Computed values

Q: What does PBEsol give for HfN2Ti (R3m)?
A: The conventional cell volume (hexagonal axes, 12 atoms) is 157.1 Å³.

Task: estimate the PET-OMAD-S (machine-learned potential) result for TiGa3N4 (Pm-3m).
Answer: conventional cell volume 76.10 Å³, number of atoms in the cell 8 and volume per atom 9.512 Å³

Task: estimate the HSE06 result for Mg8S5Se2Te (P3m1).
Answer: conventional cell volume 395.7 Å³ and number of formula units Z 1

Q: What does r2SCAN give for IrPd5Zr2 (P4/mmm)?
A: The conventional cell volume (Z = 1) is 127.0 Å³.

Task: estimate the SevenNet-l3i5 (machine-learned potential) result for MgO3Zr (Amm2).
Answer: conventional cell volume (Z = 2) 147.7 Å³

Task: estimate the PBEsol result for AlAsCdSe (R3m).
Answer: conventional cell volume (hexagonal axes) 302.1 Å³ and number of atoms in the cell 12

Q: What does HSE06 give for FeNTi (P4/nmm)?
A: The conventional cell volume is 63.82 Å³ and the number of formula units Z is 2.

Task: estimate the rVV10 result for Bi2SeTe2 (Cm).
Answer: conventional cell volume (Z = 4) 684.5 Å³ and volume per atom 34.22 Å³

Task: estimate the r2SCAN result for Sc4IrGa12 (Im-3m).
Answer: conventional cell volume 576.3 Å³ and number of formula units Z 2

Task: estimate the MACE-MPA-0 (machine-learned potential) result for LiO6Pb2Re (Fm-3m).
Answer: conventional cell volume (40 atoms) 515.6 Å³ and volume per atom 12.89 Å³

Task: estimate the r2SCAN result for CoV (Pm-3m).
Answer: conventional cell volume 24.10 Å³ and number of atoms in the cell 2

Q: What does r2SCAN give for AlSc5Zn4 (P4/mmm)?
A: The conventional cell volume (Z = 1) is 186.3 Å³.

Q: What does r2SCAN+rVV10 give for CLi4O6Ti (C2)?
A: The conventional cell volume is 234.5 Å³ and the number of formula units Z is 2.

Q: What does r2SCAN give for BeF6Pb (P21/m)?
A: The conventional cell volume is 217.6 Å³ and the number of atoms in the cell is 16.

Q: What does r2SCAN give for Ge2IrZr2 (P4/mbm)?
A: The conventional cell volume (10 atoms) is 175.2 Å³.

Task: estimate the MS2 result for CuV2S4 (Fd-3m).
Answer: conventional cell volume (56 atoms) 963.8 Å³

Task: estimate the r2SCAN result for Mg3O4V (P2/c).
Answer: conventional cell volume 151.1 Å³ and number of formula units Z 2

Task: estimate the SevenNet-0 (machine-learned potential) result for Ge5Si3 (R3m).
Answer: conventional cell volume (hexagonal axes) 532.1 Å³ and number of formula units Z 3

Q: What does PBEsol give for Ti3MoIr2 (Cmmm)?
A: The conventional cell volume is 176.0 Å³, the number of atoms in the cell is 12 and the volume per atom is 14.67 Å³.

Q: What does PBE give for Os2Si3 (Pbcn)?
A: The conventional cell volume (Z = 8) is 570.0 Å³.

Task: estimate the r2SCAN result for Bi3Li5MgYb (I4mm).
Answer: conventional cell volume (20 atoms) 445.6 Å³ and volume per atom 22.28 Å³

Q: What does r2SCAN+U+rVV10 give for Mn2WO7 (P3)?
A: The conventional cell volume (Z = 6) is 601.8 Å³.

Task: estimate the r2SCAN result for BC3Zr4 (Pm-3m).
Answer: conventional cell volume 107.5 Å³ and number of formula units Z 1

Task: estimate the PET-OMAD-S (machine-learned potential) result for GeNbO4 (I-4m2).
Answer: conventional cell volume 146.8 Å³ and number of atoms in the cell 12

Task: estimate the HSE06 result for Ba2MnO6S (P4/mmm) (remark: not the ground state).
Answer: conventional cell volume 124.4 Å³, number of atoms in the cell 10 and volume per atom 12.44 Å³

Task: estimate the rev-vdW-DF2 result for LiO2Cl (P42/ncm).
Answer: conventional cell volume 224.3 Å³ and number of formula units Z 4

Task: estimate the r2SCAN result for Au2Cs2Pt (I4/mmm).
Answer: conventional cell volume (Z = 2) 374.2 Å³

Task: estimate the r2SCAN result for AlPtZn2 (P63/mmc).
Answer: conventional cell volume (8 atoms) 123.6 Å³ and volume per atom 15.45 Å³

Task: estimate the PBEsol result for Au2Ca3Cl2O4Sr (Pm).
Answer: conventional cell volume 230.7 Å³ and number of atoms in the cell 12

Q: What does r2SCAN give for CsLiO4W (Cc)?
A: The conventional cell volume is 575.1 Å³, the number of atoms in the cell is 28 and the volume per atom is 20.54 Å³.

Q: What does r2SCAN+rVV10 give for BaCe2Rb3S6 (C2/m)?
A: The conventional cell volume (Z = 2) is 729.4 Å³ and the volume per atom is 30.39 Å³.

Task: estimate the HSE06 result for MnNiO2 (Cmmm) (remark: doubtful).
Answer: conventional cell volume 161.1 Å³ and number of atoms in the cell 16